DFT results

Formula & Space group & Theory & D_calc [g/cc] & Decomposition energy ΔE_d (compound minus competing phases) [meV atom⁻¹] & Atomisation energy per atom [eV per atom] \\
\hline
Cs2AgAsBr6 & No. 225 & r2SCAN+rVV10 & 4.81 & 1 & 2.83 \\